Ta₂VFe in P4/mmm / DFT-r2SCAN (remark: doubtful) / total spin moment per formula unit: 0.10 μB
Li₂AgO₂ in P-4m2 / DFT-r2SCAN / total magnetic moment per formula unit: 0.00 μB
CuMnSbSe₄ in P222 / DFT-r2SCAN / magnetic moment: 0.00 μB per formula unit
Co3N2 in I4/mmm / OFR2 (remark: another spin order may be lower) / total magnetic moment per formula unit: 0.88 μB
Li₂CdGeSe₄ in Pmn2₁ / DFT-r2SCAN / magnetic moment per formula unit: 0.00 μB
CaMgHf2O6 in R-3 / DFT-r2SCAN / net magnetic moment: 0.00 μB per formula unit
MnFeO₂ in I4₁/amd / PW91 (remark: another spin order may be lower) / net moment per formula unit: 8.57 μB
NiCuSi₂ in P-42m / DFT-r2SCAN / total magnetic moment: 0.00 μB/formula unit
LuScMn₂O₆ in P-3m1 / LAK (remark: another spin order may be lower) / total spin moment: 8.0 μB/formula unit
monoclinic cupric oxide in C2/c / RPBE (remark: in its own antiferromagnetic order) / magnetic moment: 0.00 μB per formula unit
NaGaSn2N4 in I-42m / DFT-r2SCAN / magnetic moment per formula unit: 0.00 μB
scandium phosphide in P6₃/mmc / DFT-r2SCAN / net magnetic moment: 0.00 μB per formula unit
Sr₃Ti₂RuO₉ in P-3m1 / optB88-vdW / magnetic moment: 1.99 μB/formula unit
LiCuO2 in P3m1 / r2SCAN+rVV10 / total magnetic moment per formula unit: 0.00 μB
NiBi₂SnO₆ in R3 / PBEsol+U (remark: another spin order may be lower) / net magnetic moment per formula unit: 2.0 μB
Na₂AuH₃ in Immm / DFT-r2SCAN / total spin moment: 0.00 μB per formula unit
CsCuFe₂Se₄ in Pma2 / DFT-r2SCAN / magnetic moment per formula unit: 0.00 μB
SrCa₂WO₆ in Pc / PBE0 / magnetic moment: 0.00 μB/formula unit
MgZr₁₅Si₁₆ in Cm / DFT-r2SCAN / magnetic moment per formula unit: 0.00 μB
CrIr3 in Pm-3m / DFT-PBE / total spin moment per formula unit: 1.2 μB
Ti4Ta3C4N3 in R-3m / DFT-r2SCAN / magnetic moment: 0.00 μB per formula unit
SrCuFeO₃ in P2/m / DFT-r2SCAN (remark: another spin order may be lower) / magnetic moment: 3.01 μB/formula unit
Fe₂PdS₄ in Cmmm / r2SCAN+rVV10 / magnetic moment: 1.93 μB per formula unit
Co₈Mn₃FeGa₄ in Pm-3m / DFT-HSE06 (remark: another spin order may be lower) / magnetic moment: 23.60 μB/formula unit